trigonal Bi2SrO6 (No. 162); full matrix elements in PBEsol, on HSE06's bands; electron mobility calculated with full electron–phonon matrix elements: 76 cm²/(V s)
tetragonal ZnTbSbO (No. 129); full matrix elements in PBEsol, on HSE06's bands; electron mobility calculated with full electron–phonon matrix elements: 29 cm²/(V s)